tetragonal RhNi<sub>4</sub>Ca<sub>2</sub>Sb<sub>3</sub> (P-4m2) was studied in DFT-r2SCAN, where its lateral contraction ratio ν equals 0.38, its ρ<sub>calc</sub> equals 7.05 g cm⁻³ and its bulk modulus B equals 97.2 GPa.